crystal	space group	theory	result
DyHoTm2N4	P2/m	r²SCAN	b-axis hole effective mass 0.47 m_e; mh* along a 0.47 m_e; hole effective mass perpendicular to the ab plane 0.48 m_e
NiCuKF₆	Ima2	r2SCAN+U	mh* along a 1.4 m_e
CsLaSe₂O₈	P3̄	r²SCAN	mh (∥ ab) 5.4 m_e; c-axis hole mass mh,c 4.7 m_e
NbY₂KO₆	C2/m	r²SCAN	b-axis hole effective mass 1.2 m_e; mh at 4° to [100] 2.6 m_e
Rb2NaAlAs2	Ibam	r2SCAN+rVV10	c-axis hole mass mh,c 0.97 m_e; mh* along a 2.3 m_e; b-axis hole effective mass 41 m_e
CrPdBa₂O₆	P3̄m1	r²SCAN	mh (∥ ab) 6.3 m_e; c-axis hole mass mh,c 4.4 m_e
C₁₉H₁₇ClO	P2₁	r2SCAN+rVV10	mh* along a 17 m_e; b-axis hole effective mass 23 m_e
ZrFeF₆	P1̄	r2SCAN+U	effective mass of holes at 34° to the ab-plane normal 11 m_e
TlRb₃Te₂	Ibam	r2SCAN+rVV10	c-axis hole mass mh,c 1.5 m_e; mh* along a 2.2 m_e; b-axis hole effective mass 3.9 m_e
Co₂SrF₆	P3̄1m	r2SCAN+U	mh (∥ ab) 15 m_e
GaMgCsBr₄	P2₁/m	r2SCAN+rVV10	mh* along a 0.44 m_e; b-axis hole effective mass 6.2 m_e; hole effective mass perpendicular to the ab plane 8.1 m_e
Ba2ZnTe2F2	P-4m2	r2SCAN+rVV10	mh (∥ ab) 0.68 m_e